Simulation summary

A nickel dopant on an aluminum site (Ni(Al)) in Al2Ca3P4 (C2/c) was studied in r²SCAN with HSE06 band edges, where its unpaired-spin count for q = +1 equals 2, its unpaired-spin count for q = -1 equals 2, its unpaired-spin count for q = -2 equals 1 and its unpaired-spin count for q = -3 equals 0.00.
A vacant carbon site (Va(C)) in Mg2C3 (C2/m) (Wyckoff position 2a (0, 0, 0)) was studied in r²SCAN with HSE06 band edges (remark: further charges may be stable), where its unpaired-spin count for q = +2 equals 0.00, its unpaired-spin count for q = +1 equals 1, its unpaired-spin count for q = 0 equals 0.00, its unpaired-spin count for q = -1 equals 1 and its unpaired-spin count for q = -2 equals 0.00.
Within r²SCAN with HSE06 band edges, a magnesium dopant on a tantalum site (Mg(Ta)) in B-Ta2O5 (C2/c) is found to have an unpaired-spin count for q = +2 of 1, an unpaired-spin count for q = +1 of 0.00, an unpaired-spin count for q = 0 of 1, an unpaired-spin count for q = -1 of 0.00 and an unpaired-spin count for q = -3 of 0.00.
Within r²SCAN with HSE06 band edges, a selenium dopant on a phosphorus site (Se(P)) in 2-MnP4 (P-1) (crystallographic site 2i, (x, y, z) = (0.3, 0.65, 0.42)) (remark: further charges may be stable) is found to have an unpaired-spin count for q = +1 of 0.00 and an unpaired-spin count for q = 0 of 1.
Within r²SCAN with HSE06 band edges, a lanthanum dopant on a strontium site (La(Sr)) in Ga2Sr3P4 (C2/c) (Wyck. 4e, frac. coords [0, 0.1, 0.25]) is found to have an unpaired-spin count for q = +1 of 0.00 and an unpaired-spin count for q = 0 of 1.
Within r²SCAN+rVV10 with HSE06 band edges, a bromine dopant on a sulfur site (Br(S)) in 1T-PtS2 is found to have an unpaired-spin count for q = +1 of 0.00 and an unpaired-spin count for q = 0 of 1.
A vacant indium site (Va(In)) in In2BaO4 (P21/m) (Wyck. 2e, frac. coords [0.84, 0.25, 0.89]) was studied in r²SCAN with HSE06 band edges, where its unpaired-spin count for q = +3 equals 0.00, its unpaired-spin count for q = +2 equals 1, its unpaired-spin count for q = +1 equals 2, its unpaired-spin count for q = 0 equals 1, its unpaired-spin count for q = -2 equals 1 and its unpaired-spin count for q = -3 equals 0.00.
Within r²SCAN+rVV10 with HSE06 band edges, a vacant oxygen site (Va(O)) in C8H12Br2O4 (P21/c) (Wyck. 4e, frac. coords [0.12, 0.07, 0.11]) (remark: Its formation energy is below zero at every Fermi level, so either the crystal takes up this defect in bulk, or a competing phase that would limit it isn't listed) is found to have an unpaired-spin count for q = 0 of 0.00 and an unpaired-spin count for q = -1 of 1.